Calculated properties

| formula | symmetry | system | method | result |
|---|---|---|---|---|
| Li₅PaS₅ | C2/m | - | r²SCAN | distance to the next valence band 0.01 eV |
| CaMg₂Sb₂ (0001) (P-3m1)/Ge (111) (Fd-3m) interface | - | - | r2SCAN+rVV10 | work of separation 1.13 J/m²; shortest distance across 2.67 Å; interface dipole -1.24 eV |
| Zn₃Al₂Ge₃P₈ | P-4 | - | r²SCAN | shear modulus 54 GPa; Young's modulus 134 GPa |
| perfluoronaphthalene (C₁₀F₈) | - | +2.4% uniaxial strain along [010], other dimensions held | HISS | computed smallest direct gap 4.310 eV |